First-principles data

Within HSE06 hybrid DFT, triclinic ordered Zn₀.₂Cd₀.₈Se₀.₂S₀.₈ (P1, triclinic) is found to have a mean distance from S to its 4 nearest neighbours of 2.515 Å.

Within DFT (PBEsol), Sc8Se7S5 (C2) is found to have a mean distance from S to its 4 nearest neighbours of 2.573 Å and a mean distance from Se to its 4 nearest neighbours of 2.668 Å.